DFT results

With DFT-r2SCAN, we obtain for IrPdTiZn (I$\bar{4}$m2) a plasma frequency ω$_p$ of 4.63 eV, a Fermi velocity v$_F$ (rms) of 6.06 ×10⁵ m/s, a figure of merit ρ$_{0λ}$ of 14.2 ×10⁻¹⁶ Ω m², a lowest Drude plasma frequency of 2.14 eV, an ω$_p$,max of 7.43 eV and a best-axis ρλ of 5.63 ×10⁻¹⁶ Ω m².
Calculations on CrPZr (I4/mmm) with DFT-r2SCAN yield a plasma frequency ω$_p$ of 3.17 eV, a Fermi velocity v$_F$ (rms) of 3.11 ×10⁵ m/s, a figure of merit ρ$_{0λ}$ of 16.7 ×10⁻¹⁶ Ω m², a lowest Drude plasma frequency of 2.91 eV, an ω$_p$,max of 3.29 eV and a best-axis ρλ of 15.5 ×10⁻¹⁶ Ω m².